[DFT (r2SCAN)] SnGe₅ (P1, no. 1), Bi-on-Sn substitution (BiSn) (site 2 of 2), 1 in 6: substitution energy = 1.04 eV
[r²SCAN + SOC] TaCu₂AgSe₄ (P4̄2m, no. 111): undoped Seebeck coefficient (900 K) = 224 μV/K
[DFT (r2SCAN)] Ta12VMo11C4N12 (I4mm): lattice constant a = 6.089 Å, lattice constant c = 25.17 Å
[DFT (r2SCAN)] Nb₂Sr₂SiO₇ (Pca2₁, no. 29): shear modulus = 38 GPa, Young's modulus = 102 GPa
[r²SCAN with HSE06 band edges] wolframite-type MoMgO₄ (P2/c, no. 13), Li-on-Mg substitution (LiMg): transition level above valence band (0/-1) = 0.96 eV, transition level below conduction band (0/-1) = 2.98 eV
[DFT (r2SCAN)] Nb₂TiHfC₄ (P2/m, no. 10): mean interband ε2 from 800 to 2500 nm = 12
[DFT (r2SCAN)] In₂MgBa₈ (Immm, no. 71): states at the Fermi level per eV per atom of its element (Ba 5d) = 0.60, states at the Fermi level per eV per atom of its element (In 5s) = 0.015, states at the Fermi level per eV per atom of its element (In 5p) = 0.40
[r²SCAN + SOC] As₂Se₃ (P3̄m1, no. 164) (remark: The undoped crystal's own electrons and holes change the coefficient by 10 μV/K or more up to 10¹⁸ per cm³ at 600 K and up to 10¹⁹ at 900 K, and the second set's often at heavier doping and lower temperature too. Those values, of which some even have their sign reversed, hang on the gap, and on giving electrons and holes the same relaxation time. r2SCAN usually makes a gap too narrow. HSE06 gives these bands a gap of 0.83 eV): undoped Seebeck coefficient with scattering by density of states (600 K) = -471 μV/K, undoped Seebeck coefficient with scattering by density of states (900 K) = -308 μV/K